r2SCAN+U run on K3NiPd2O6 (C2/m) finished: Bader volume averaged over K sites = 16.1 Å3, Bader volume averaged over Ni sites = 9.7 Å3, Bader volume averaged over Pd sites = 12.4 Å3, Bader volume averaged over O sites = 11.8 Å3
r2SCAN+U+rVV10 run on Rb3Cr2SnBr9 (P-3m1) finished: Bader volume averaged over Rb sites = 30.6 Å3, Bader volume averaged over Cr sites = 12.0 Å3, Bader volume averaged over Sn sites = 20.8 Å3, Bader volume averaged over Br sites = 37.4 Å3
r2SCAN+rVV10 run on K3TiCl7 (Cm) finished: Bader volume averaged over K sites = 21.9 Å3, Bader volume averaged over Ti sites = 8.2 Å3, Bader volume averaged over Cl sites = 31.7 Å3
r²SCAN run on Eu2CmTaO6 (P2_1/c) finished: Bader volume averaged over Eu sites = 17.8 Å3, Bader basin volume averaged over Cm sites = 16.9 Å3, Bader volume averaged over Ta sites = 9.1 Å3, Bader volume averaged over O sites = 13.8 Å3
r²SCAN run on CsBa2(N3)5 (Pnma) finished: Bader volume averaged over Cs sites = 35.9 Å3, Bader volume averaged over Ba sites = 24.8 Å3, Bader volume averaged over N sites = 14.9 Å3
r²SCAN run on Sc5MgCu4 (P4/mmm) finished: Bader volume averaged over Sc sites = 12.8 Å3, Bader volume averaged over Mg sites = 24.0 Å3, Bader volume averaged over Cu sites = 23.8 Å3
r²SCAN run on Pd6AgZn (C2/m) finished: Bader volume averaged over Pd sites = 15.6 Å3, Bader volume averaged over Ag sites = 14.9 Å3, Bader volume averaged over Zn sites = 11.2 Å3
r2SCAN+rVV10 run on RbNa2Sn2Cl7 (Imm2) finished: Bader volume averaged over Rb sites = 32.4 Å3, Bader volume averaged over Na sites = 9.4 Å3, Bader volume averaged over Sn sites = 22.1 Å3, Bader volume averaged over Cl sites = 34.3 Å3
r2SCAN+rVV10 run on SrSn2Br6·5H2O (C2/c) finished: Bader volume averaged over Sr sites = 17.1 Å3, Bader volume averaged over Sn sites = 24.8 Å3, Bader volume averaged over O sites = 17.3 Å3, Bader volume averaged over H sites = 2.4 Å3, Bader volume averaged over Br sites = 36.2 Å3
r²SCAN run on PdPt6Ge (Fmmm) finished: Bader volume averaged over Pd sites = 13.7 Å3, Bader volume averaged over Pt sites = 16.0 Å3, Bader volume averaged over Ge sites = 12.2 Å3
r2SCAN+rVV10 run on C20H20N2O8 (P-1) finished: Bader volume averaged over C sites = 9.2 Å3, Bader volume averaged over H sites = 5.0 Å3, Bader volume averaged over O sites = 17.7 Å3, Bader volume averaged over N sites = 12.6 Å3
r²SCAN run on Mn6Ga2C (P4/mmm) finished: Bader volume averaged over Mn sites = 12.5 Å3, Bader volume averaged over Ga sites = 17.2 Å3, Bader volume averaged over C sites = 10.1 Å3
r2SCAN+rVV10 run on C16H10Cl4O6Zn (P-1) finished: Bader volume averaged over Zn sites = 11.3 Å3, Bader volume averaged over H sites = 6.2 Å3, Bader volume averaged over C sites = 9.2 Å3, Bader volume averaged over O sites = 15.4 Å3, Bader volume averaged over Cl sites = 29.1 Å3
r2SCAN+U run on Rb2CdNiF6 (Fm-3m) finished: Bader volume averaged over Rb sites = 23.2 Å3, Bader volume averaged over Cd sites = 13.6 Å3, Bader volume averaged over Ni sites = 8.7 Å3, Bader volume averaged over F sites = 13.9 Å3
r2SCAN+U run on Gd6NpO12 (R-3) finished: Bader volume averaged over Gd sites = 14.7 Å3, Bader volume averaged over Np sites = 14.3 Å3, Bader volume averaged over O sites = 14.6 Å3
r²SCAN run on WMo3 (Cm) finished: Bader volume averaged over W sites = 16.7 Å3, Bader volume averaged over Mo sites = 15.4 Å3
r²SCAN run on Li4RaN2 (I41/amd) finished: Bader volume averaged over Li sites = 3.7 Å3, Bader volume averaged over Ra sites = 33.0 Å3, Bader volume averaged over N sites = 30.1 Å3
r2SCAN+U run on La2CuPtO6 (P2_1/m) finished: Bader volume averaged over La sites = 17.5 Å3, Bader volume averaged over Cu sites = 8.6 Å3, Bader volume averaged over Pt sites = 12.9 Å3, Bader volume averaged over O sites = 11.6 Å3
r²SCAN run on Pt2Ga2O7 (Fd-3m) finished: Bader volume averaged over Pt sites = 12.6 Å3, Bader volume averaged over Ga sites = 8.1 Å3, Bader volume averaged over O sites = 10.2 Å3
r2SCAN+U run on Sr3Fe2WO9 (C2/m) finished: Bader volume averaged over Sr sites = 15.7 Å3, Bader volume averaged over Fe sites = 7.4 Å3, Bader volume averaged over W sites = 8.3 Å3, Bader volume averaged over O sites = 12.7 Å3
r2SCAN+rVV10 run on Ra2NBr (R-3m) finished: Bader volume averaged over Ra sites = 32.0 Å3, Bader volume averaged over N sites = 22.1 Å3, Bader volume averaged over Br sites = 39.9 Å3
r²SCAN run on BaMg4Ge2Si (P4/mmm) finished: Bader volume averaged over Ba sites = 27.3 Å3, Bader volume averaged over Mg sites = 7.5 Å3, Bader volume averaged over Ge sites = 39.4 Å3, Bader volume averaged over Si sites = 50.1 Å3
r²SCAN run on NaLi2CuH4 (I-42m) finished: Bader volume averaged over Na sites = 9.3 Å3, Bader volume averaged over Li sites = 3.7 Å3, Bader volume averaged over Cu sites = 18.0 Å3, Bader volume averaged over H sites = 11.1 Å3
r²SCAN run on LaNiSn3 (Pmn2_1) finished: Bader volume averaged over La sites = 23.4 Å3, Bader volume averaged over Ni sites = 16.4 Å3, Bader volume averaged over Sn sites = 27.2 Å3
r²SCAN run on La2PdPt4Sb3 (P-4m2) finished: Bader volume averaged over La sites = 22.3 Å3, Bader volume averaged over Pd sites = 18.9 Å3, Bader volume averaged over Pt sites = 23.6 Å3, Bader volume averaged over Sb sites = 20.8 Å3
r²SCAN run on GdNi2GeSi (I4mm) finished: Bader volume averaged over Gd sites = 16.6 Å3, Bader volume averaged over Ni sites = 13.8 Å3, Bader volume averaged over Ge sites = 17.9 Å3, Bader volume averaged over Si sites = 15.5 Å3
r²SCAN run on Nd2PdGa12 (P4/nbm) finished: Bader volume averaged over Nd sites = 21.1 Å3, Bader volume averaged over Pd sites = 19.5 Å3, Bader volume averaged over Ga sites = 18.6 Å3
r²SCAN run on La3Ga3Al2SnO14 (P321) finished: Bader volume averaged over La sites = 18.9 Å3, Bader volume averaged over Ga sites = 8.0 Å3, Bader volume averaged over Al sites = 3.5 Å3, Bader volume averaged over Sn sites = 9.7 Å3, Bader volume averaged over O sites = 14.6 Å3
r²SCAN run on Pt6InGe (P4/mmm) finished: Bader volume averaged over Pt sites = 16.8 Å3, Bader volume averaged over In sites = 12.8 Å3, Bader volume averaged over Ge sites = 11.9 Å3
r²SCAN run on SrPtAl (P4/nmm) finished: Bader volume averaged over Sr sites = 21.3 Å3, Bader volume averaged over Pt sites = 41.2 Å3, Bader volume averaged over Al sites = 7.9 Å3
r²SCAN run on Co8NiSi4B2 (I-42m) finished: Bader volume averaged over Co sites = 10.1 Å3, Bader volume averaged over Ni sites = 12.6 Å3, Bader volume averaged over Si sites = 10.8 Å3, Bader volume averaged over B sites = 6.9 Å3
r²SCAN run on RhIrPt6 (P4/mmm) finished: Bader volume averaged over Rh sites = 13.5 Å3, Bader volume averaged over Ir sites = 14.8 Å3, Bader volume averaged over Pt sites = 15.2 Å3